DFT results

aluminum gallium phosphide Al2GaP3 (Imm2) by GFN1-xTB (tight binding) → cell volume V (Z = 2) 261.1 Å³
rhombohedral PrZnPO by r2SCAN → cell volume V (hexagonal axes) 435.4 Å³, number of formula units Z 6
lead tin sulfide PbSn5S6 (C2/m) by LDA → cell volume V 559.1 Å³, number of atoms in the cell 24
CuAu-ordered InGaSb2 (P-4m2) by SevenNet-0 (machine-learned potential) → cell volume V 133.1 Å³, number of formula units Z 1, volume per atom 33.29 Å³
intermetallic HfAuPtZn (F-43m) by LDA → cell volume V 259.4 Å³, number of formula units Z 4
Mg2Hg2SSe3 (P3m1) by r2SCAN → cell volume V 216.0 Å³, number of formula units Z 1
TiGeSi2N4O2 (P1) by PBEsol → cell volume V (10 atoms) 132.8 Å³
ScZrSnN (P63mc) by r2SCAN → cell volume V 136.5 Å³, number of formula units Z 2